C6H7N3OS (space group P-1) by r²SCAN+rVV10 shifted to the HSE06 gap => refractive index in the long-wavelength limit 1.96, optical dielectric constant 3.84, optical constant n at 589 nm 2.07, optical birefringence (λ → ∞) 0.560, Δn at 589 nm 0.675, Abbe coefficient 9.2
Y6MgSn2S14 (space group P3) by r²SCAN shifted to the HSE06 gap => refractive index in the long-wavelength limit 2.53, optical dielectric constant 6.41, optical constant n at 589 nm 2.69, optical birefringence (λ → ∞) 0.069, Δn at 589 nm 0.090, Abbe coefficient 13
C12H14N4O4Zn (space group C2/c) by r²SCAN+rVV10 shifted to the HSE06 gap => refractive index in the long-wavelength limit 1.63, optical dielectric constant 2.66, optical constant n at 589 nm 1.65, optical birefringence (λ → ∞) 0.154, Δn at 589 nm 0.164, Abbe coefficient 42
stannous fluoride (space group #164) by r²SCAN+rVV10 shifted to the HSE06 gap => refractive index in the long-wavelength limit 1.89, optical dielectric constant 3.57, optical constant n at 589 nm 1.96, optical birefringence (λ → ∞) 0.075, Δn at 589 nm 0.086, Abbe coefficient 17